Computed values

compound & space group & theory & width of the hyperbolic frequency range [eV] & average interband contribution to Im(ε) in the 800–2500 nm range \\
\hline
hexagonal intermetallic TaRhZn & No. 194 & DFT (r2SCAN) & 0.00 & 31 \\
Sc6HfIn & P4/mmm & DFT (r2SCAN) & 0.00 & 44 \\
Ca2In5Bi5 & C2/m & r2SCAN+rVV10 & 0.00 & 55 \\
orthorhombic gallium bismuthide & No. 69 & r2SCAN+rVV10 & 0.00 & 60 \\
orthorhombic intermetallic CoNi$_{5}$ & No. 65 & DFT (r2SCAN) & 0.00 & 37 \\
orthorhombic intermetallic DyPdGa$_{2}$ & No. 63 & DFT (r2SCAN) & 0.00 & 29 \\
trigonal cerium americium oxide (Ce$_{2}$AmO$_{6}$) & No. 164 & DFT (r2SCAN) & 0.23 & 1.6 \\
Ni5P2 & Ibam & DFT (r2SCAN) & 0.00 & 37 \\
tetragonal intermetallic Ag$_{5}$Zn$_{2}$Sn & No. 139 & DFT (r2SCAN) & 0.00 & 41 \\
tetragonal intermetallic Hf$_{3}$Rh & No. 123 & DFT (r2SCAN) & 0.00 & 42 \\
YMgPt4Al2 & R-3m & DFT (r2SCAN) & 0.00 & 48 \\
orthorhombic intermetallic Sr$_{3}$In$_{9}$Al$_{2}$ & No. 71 & DFT (r2SCAN) & 0.00 & 43 \\
tetragonal erbium osmium silicide (ErOs$_{2}$Si$_{2}$) & No. 139 & DFT (r2SCAN) & 0.00 & 26 \\
tetragonal intermetallic ScMg$_{4}$Pt$_{15}$ & No. 123 & DFT (r2SCAN) & 0.00 & 34 \\
Pt2Ge3 & P63/mmc & DFT (r2SCAN) & 0.00 & 37 \\
hexagonal barium calcium nickel silicide (BaCaNi$_{4}$Si$_{2}$) & No. 187 & DFT (r2SCAN) & 0.68 & 12 \\
rhombohedral Au2 Bi1 Ge1 & No. 160 & DFT (r2SCAN) & 0.00 & 58 \\
orthorhombic intermetallic YAuIn$_{2}$ & No. 63 & DFT (r2SCAN) & 0.00 & 29 \\
Ca2MgPd4Sb3 & P-4m2 & DFT (r2SCAN) & 0.00 & 28 \\
orthorhombic intermetallic Nb$_{12}$RuAl$_{3}$ & No. 47 & DFT (r2SCAN) & 0.00 & 65 \\
SrIn2 & P63/mmc & DFT (r2SCAN) & 0.00 & 16 \\
rhombohedral calcium hafnium niobium nitride (Ca$_{3}$HfNb$_{3}$N$_{8}$) & No. 166 & DFT (r2SCAN) & 0.00 & 1.3 \\
rhombohedral intermetallic YPd$_{3}$Pt$_{2}$ & No. 166 & DFT (r2SCAN) & 0.00 & 44 \\
tetragonal intermetallic Mg$_{2}$AuSn & No. 123 & DFT (r2SCAN) & 0.00 & 26 \\
tetragonal barium palladium tin germanide (Ba$_{2}$Pd$_{3}$Sn$_{4}$Ge) & No. 115 & DFT (r2SCAN) & 0.00 & 40 \\
monoclinic intermetallic Y$_{3}$Au$_{2}$Ga$_{4}$ & No. 12 & DFT (r2SCAN) & 0.00 & 33 \\